First-principles data

crystal; space group; case; functional; energy relative to the Fmm2 order [meV/atom]
PbHg3S2Se2; Pmm2; Aem2 order; DFT (r2SCAN); -2.645